KTlCoCl4 [P21/m, No. 11]
functional: r2SCAN+U+rVV10
max. atomic-sphere spin moment m_s: 2.57 μ_B

TlMgRuF6 [Cm]
functional: DFT-r2SCAN
max. atomic-sphere spin moment m_s: 0.65 μ_B
energy change from the most favourable altermagnetic order to the most favourable competing order: -20 meV per magnetic atom